DFT results

crystal & space group & theory & remark & energy of mixing ΔE$_{mix}$ (reference states: BiSb$_3$Se$_6$ and BiSb$_3$S$_6$, both in space group Cm) [meV per atom] \\
\hline
BiSb$_3$Se$_5$S & Pm & PBEsol0 & doubtful: it includes the strain energy of another functional's geometry & 4.321 \\